Simulation summary

1. V<sub>4</sub>ZnC<sub>2</sub>S (P-6m2): r²SCAN unscreened plasma energy of free electrons 3.27 eV, least unscreened plasma energy over polarisations 3.17 eV, lowest plasmon 22.04 eV, sunlight absorbed by an opaque piece 42 %, daylight through a 10 nm film 22 %, width of hyperbolic range 0.00 eV
2. titanium tin niobium oxide TiSnNbO<sub>6</sub> (P-31c): r²SCAN+U unscreened plasma energy of free electrons 2.66 eV, least unscreened plasma energy over polarisations 2.46 eV, lowest plasmon 1.47 eV, width of clear window above plasmon 0.00 eV, sunlight absorbed by an opaque piece 73 %, daylight through a 10 nm film 88 %